formula	symmetry	theory	result
C2HgN2S2	P21/c	rVV10	lowest optical phonon at the zone centre (negative if imaginary) 20.06 cm⁻¹
Ti₅Pt	No. 65	DFT-r2SCAN	calculated band gap 0.0 eV